Simulation summary

evGW0 from r2SCAN predicts that Br2 Se1 Sn2 (R-3m, rhombohedral) has an Eg^dir (evGW₀) of 1.59 eV.